Computed values

## Nb2WO3 [P4/mmm]
r2SCAN meta-GGA results
unit cell volume (6 atoms): 73.14 Å³

## MgLa2TiO6 [P21/c]
MACE-MPA-0+D3(BJ) (machine-learned potential) results
volume of the unit cell (20 atoms): 244.2 Å³

## Ni3PdSi4 [P21/m, monoclinic]
r2SCAN meta-GGA results
volume of the unit cell: 202.4 Å³
number of atoms in the cell: 16

## SnPt3Se8 [C2/m, monoclinic]
rVV10 results
volume of the unit cell: 552.5 Å³
number of formula units Z: 2
volume per atom: 23.02 Å³

## Au3Cu [Pmmn, orthorhombic]
SevenNet-l3i5 (machine-learned potential) results
conventional cell volume: 134.0 Å³
number of atoms in the cell: 8
volume per atom: 16.75 Å³

## LaIrSiH [P4/nmm, tetragonal]
r2SCAN meta-GGA results
unit cell volume (Z = 2): 135.2 Å³

## Co2FeGe [Pm-3m]
GGA-PBEsol results
conventional cell volume: 181.0 Å³
number of formula units Z: 4

## La5InGe2 [I4/mcm, tetragonal]
r2SCAN meta-GGA results
unit cell volume (Z = 4): 1020 Å³

## TiTa4NbC6 [P3m1, trigonal]
GGA-PBEsol results
conventional cell volume (Z = 1): 129.7 Å³

## NbPt2Te6 [C2/m, monoclinic]
GGA-PBEsol results
unit-cell volume (18 atoms): 459.5 Å³
volume per atom: 25.53 Å³

## Bi2Sb2Te3 [R-3m, rhombohedral]
PET-OMat-S+D3(BJ) (machine-learned potential) results
cell volume (hexagonal axes): 678.7 Å³
number of atoms in the cell: 21

## β-nickel monoaluminide
RPBE results
unit cell volume (2 atoms): 24.75 Å³